Cr2O11Ta2 in R-3m, two-dimensional (2D) nanosheet, 2 monolayers by rVV10 → cleaving energy 0.39 J/m^2